Simulation summary

When the sodium mercury phosphide Na4HgP2 in R-3m, rhombohedral is calculated with HSE06 hybrid DFT, the unit cell volume (hexagonal axes) is 554.2 Å³ and the number of atoms in the cell is 21.